Compound & Symmetry & Case & Theory & Remark & Result & experimental value \\
\hline
TaO2F & Imma & - & r2SCAN & - & NN Ta–O separation 1.88 Å; NN Ta–F separation 2.11 Å & - \\
CoFeO3 & R3c & - & r2SCAN & doubtful; without LO-TO splitting & highest optical phonon frequency at Γ 602 cm-1 & - \\
F$_{2}$O$_{2}$Sr$_{2}$ & C2/m & - & the RPA on formation and cohesion (on r2SCAN's orbitals) & - & formation energy in the random phase approximation -3.15 eV/atom; RPA cohesive energy 4.72 eV/atom & - \\
STeW & - & neutral W antisite on the Te site (W$_\text{Te}$) in a sheet, 48-atom cell & PBEsol & - & net magnetic moment of the simulation cell (spin only) 2 μB; largest local spin magnetic moment μ$_{spin}$ 0.912 μB & - \\
CdFrSbTe$_{3}$ & P2$_{1}$/m & - & r2SCAN+rVV10 & - & average net Bader charge per Fr atom 0.78 e; average net Bader charge per Cd atom 0.55 e; average net Bader charge per Sb atom 0.69 e; average net Bader charge per Te atom -0.67 e & - \\
Ba$_{2}$PtSb$_{3}$ & Fmmm & - & r2SCAN+rVV10 & - & bulk resistivity times mean free path along the axis where the product is largest 122 ×10⁻¹⁶ Ω m² & - \\
NaS$_{2}$Tm & R-3m & - & r2SCAN & - & Tm 5d PDOS per atom integrated over occupied states 1.8; S 3p PDOS per atom integrated over occupied states 4.9; S 3p-band center vs. VBM (occupied states) -1.65 eV & - \\
hexagonal Laves phase CeOs$_{2}$ & - & - & HSE06 & - & theoretical energy band gap 0.00 eV & band gap = 0 eV (C14 (MgZn2 type), a metal, no gap) \\
Ag$_{7}$Al$_{12}$Sr$_{2}$ & P-6 & - & r2SCAN & - & unscreened plasma energy of the conduction electrons 3.87 eV; lowest principal unscreened plasma frequency 3.26 eV; lowest plasmon energy 13.06 eV; localised surface plasmon Q factor (−ε$_{1}$/ε$_{2}$) for 633 nm light 0.21; percentage of solar radiation absorbed by an opaque slab 30 %; luminous transmittance of a 10 nm thick film 15 % & - \\
Mg$_{9}$SrZn$_{3}$ & C2/m & - & r2SCAN & - & bulk modulus 42 GPa & - \\
Ca2Rh4Ga3Sn & P-4m2 & - & r2SCAN & - & principal EFG component V$_{zz}$ at the Ca site 0.27 ×10²¹ V/m²; electric field gradient asymmetry η at the calcium nucleus 0.52; modulus of the calcium nuclear quadrupole coupling e²Qq/h 0.263 MHz; highest NQR transition frequency for Ca 0.055 MHz; principal EFG component V$_{zz}$ at the Sn site -6.04 ×10²¹ V/m²; electric field gradient asymmetry η at the tin nucleus 0.00 & - \\
BaFNSr & R3m & - & r2SCAN & - & refractive index for light polarized perpendicular to the c axis 2.304; refractive index for polarisation parallel to the c-axis 1.970 & - \\
OPYZn & R-3m & substitutional Mg impurity at the Y site (Mg$_\text{Y}$), in the growth that favours it most & r2SCAN with HSE06 band edges & - & formation energy at the VBM for charge state 0 1.73 eV; formation energy at the VBM for charge state -1 1.75 eV & - \\
KO$_{2}$RbZn & I4mm & - & PET-MAD-S 1.6 (machine-learned potential) & - & frequency of the lowest Γ-point optical mode (negative values denote imaginary frequencies) 63.35 cm-1 & - \\
Aurivillius-phase Bi$_{2}$CaO$_{9}$Ta$_{2}$ & Cmc2$_{1}$ & at 300 K & r2SCAN & - & κ$_{L}$ along a 0.87 W/(m·K); lattice thermal conductivity along the b axis 1.8 W/(m·K); LTC along the c-axis 1.9 W/(m·K) & - \\
Au$_{8}$BaCaSr$_{2}$ & C2/m & - & AM05 & doubtful: it includes the strain energy of another functional's geometry & formation energy from the elements -0.62 eV/atom & - \\
Pd$_{6}$ScSn & P4/mmm & - & r2SCAN & - & formation energy from the elements -0.68 eV/atom & - \\
Pd$_{9}$Sn$_{2}$Te & P4/mmm & - & r2SCAN & - & atomic volume 16.3 A^3/atom & - \\
Hf2FeGa & P4/mmm & - & r2SCAN & - & imaginary part of the interband dielectric function at 3 eV 20; imaginary part of the interband dielectric function at 5 eV 10 & - \\
AgSiZr & I4/mmm & - & OFR2 & doubtful: it includes the strain energy of another functional's geometry & formation energy from the elements -0.51 eV/atom & - \\
Se$_{5}$SnY$_{6}$ & C2/m & - & r2SCAN+rVV10 & - & Y 4d PDOS per atom integrated over occupied states 2.1; Sn 5s PDOS per atom integrated over occupied states 1.3; tin 5s band centre (filled states only, Fermi level at zero) -7.94 eV; Sn 5p PDOS per atom integrated over occupied states 3.2; tin 5p band centre (filled states only, Fermi level at zero) -2.14 eV; Se 4p PDOS per atom integrated over occupied states 4.6 & - \\
MnRhSe$_{2}$ & Pmm2 & - & r2SCAN+rVV10 & - & DOS at the Fermi level 0.74 per eV per atom & - \\
BeCdGe$_{2}$P$_{4}$ & I-4 & - & phonons at Γ and the response to a field (r2SCAN) & - & low-frequency dielectric constant used as input to AMSET 12.1; effective POP energy 45 meV & - \\
CsCuS$_{4}$U & P2$_{1}$/m & - & r2SCAN+rVV10 & - & Cu magnetic moment -0.05 μB; U magnetic moment 1.34 μB & - \\